Computed values

compound & symmetry & functional & result & experiment \\
\hline
InSiAs & Imm2 & r2SCAN+rVV10 & modulus of rigidity 37.6 GPa; E-modulus 95.4 GPa; Poisson's ratio 0.27; theoretical density 4.80 g/cc; hydrostatic bulk modulus 68.4 GPa; universal anisotropy index A^U 0.61 & - \\
Ca$_2$AlNbO$_6$ & Fm-3m & r2SCAN+rVV10 & modulus of rigidity 115 GPa; E-modulus 289 GPa & - \\
HfRhIrZn & F-43m & r²SCAN & modulus of rigidity 89.7 GPa; E-modulus 236 GPa; Poisson's ratio 0.32; theoretical density 14.7 g/cc; hydrostatic bulk modulus 215 GPa; universal anisotropy index A^U 0.34 & - \\
Cd$_2$SnGe$_2$Te$_3$Se$_2$ & P3m1 & r²SCAN & modulus of rigidity 16 GPa; E-modulus 43 GPa & - \\
Fe$_6$Ga$_2$B & P4/mmm & r²SCAN & modulus of rigidity 43 GPa; E-modulus 118 GPa & - \\
Zr$_3$O & R-3c & GGA-PBEsol & modulus of rigidity 62 GPa; E-modulus 163 GPa & - \\
nickel(III) fluoride & R-3 & r2SCAN+U & modulus of rigidity 45.2 GPa; E-modulus 107 GPa; Poisson's ratio 0.19; theoretical density 4.48 g/cc; hydrostatic bulk modulus 52.7 GPa; universal anisotropy index A^U 2.1 & - \\
rocksalt vanadium monocarbide & Fm-3m & r²SCAN & modulus of rigidity 229 GPa; E-modulus 555 GPa & shear modulus 159 GPa, Young's modulus 434 GPa (ceramic, 298 K, self-bonded sintered compact) \\
Zr$_3$BBi & Cmcm & r²SCAN & modulus of rigidity 72.9 GPa; E-modulus 181 GPa; Poisson's ratio 0.24; theoretical density 8.08 g/cc; hydrostatic bulk modulus 116 GPa; universal anisotropy index A^U 0.48 & - \\
ZrTi4Rh & C2/m & r²SCAN & modulus of rigidity 57.7 GPa; E-modulus 150 GPa; Poisson's ratio 0.30; theoretical density 6.17 g/cc; hydrostatic bulk modulus 127 GPa; universal anisotropy index A^U 0.15 & - \\
antifluorite Mg2Ge & Fm-3m & r²SCAN & modulus of rigidity 50 GPa; E-modulus 115 GPa & shear modulus 46.8 GPa (Voigt average from measured stiffnesses) \\
Ti3AuC & Cmcm & r²SCAN & modulus of rigidity 83.6 GPa; E-modulus 215 GPa; Poisson's ratio 0.29; theoretical density 8.04 g/cc; hydrostatic bulk modulus 167 GPa; universal anisotropy index A^U 0.27 & - \\
Hf$_2$RhSi$_2$ & P4/mbm & r²SCAN & modulus of rigidity 115 GPa; E-modulus 286 GPa; Poisson's ratio 0.24; theoretical density 10.6 g/cc; hydrostatic bulk modulus 184 GPa; universal anisotropy index A^U 0.15 & - \\
Pd$_3$In$_2$S$_2$ & R-3m & r²SCAN & modulus of rigidity 26.1 GPa; E-modulus 70.4 GPa; Poisson's ratio 0.35; theoretical density 7.67 g/cc; hydrostatic bulk modulus 78.0 GPa; universal anisotropy index A^U 0.86 & - \\
Cs$_2$Mn(SeO$_4$)$_2$·6H$_2$O & P2$_1$/c & r2SCAN+U & modulus of rigidity 8.0 GPa; E-modulus 21.5 GPa; Poisson's ratio 0.35; theoretical density 3.03 g/cc; hydrostatic bulk modulus 22.9 GPa; universal anisotropy index A^U 0.87 & density 3.008 g/cm³ (single crystal, 293 K) \\
La$_3$Ir$_4$P$_4$ & Immm & r²SCAN & modulus of rigidity 78.7 GPa; E-modulus 201 GPa; Poisson's ratio 0.28; theoretical density 10.6 g/cc; hydrostatic bulk modulus 150 GPa; universal anisotropy index A^U 0.08 & - \\